{"compound": "CuIn2PS2", "space_group": "I-4m2", "system": "(116) surface, ending in InS over CuP, from the bulk band edges", "method": "HSE", "surface electron affinity [eV]": 4.51}
{"compound": "antimony selenoiodide (SbSeI)", "space_group": "Pnma", "system": "at 600 K", "method": "r²SCAN+rVV10", "frequency below which heat is carried in 100 nm grains (50%) [cm-1]": 35, "frequency below which heat is carried in 100 nm grains (90%) [cm-1]": 106}
{"compound": "hexagonal germanium dioxide", "system": "substitutional Mg impurity at the Ge site", "method": "r²SCAN", "remark": "the host may rearrange around Mg_Ge(0); the host may rearrange around Mg_Ge(+1)", "transition level above valence band (+1/0) [eV]": 0.85}
{"compound": "ZnAl2Se2S2", "space_group": "C2", "system": "at 300 K", "method": "r²SCAN", "lattice thermal conductivity [W/(m K)]": 11, "isotopically pure lattice thermal conductivity [W/(m K)]": 11, "lattice thermal conductivity in 100 nm grains [W/(m K)]": 4.6, "lattice thermal diffusivity [mm²/s]": 6.7, "isochoric heat capacity [MJ/(m³ K)]": 1.62, "heat capacity weighted anharmonic linewidth percent of frequency": 0.84}